DFT results

RbCdCl2Br (P4/mmm, no. 123)
functional: PET-MAD-S 1.6 (machine-learned potential)
ω_max(Γ) of the simulation cell: 272.1 cm⁻¹